## Sr10Al4Si6O in Immm
DFT (r2SCAN) results
K0: 44 GPa

## ordered Hf0.5Zr0.5Pd in P4/mmm
DFT (r2SCAN) results
imaginary dielectric function ε2 (interband only) at 0.5 eV: 52
imaginary dielectric function ε2 (interband only) at 0.75 eV: 44
imaginary dielectric function ε2 (interband only) at 1 eV: 21
imaginary dielectric function ε2 (interband only) at 1.25 eV: 14
imaginary dielectric function ε2 (interband only) at 1.5 eV: 15
imaginary dielectric function ε2 (interband only) at 2 eV: 8.5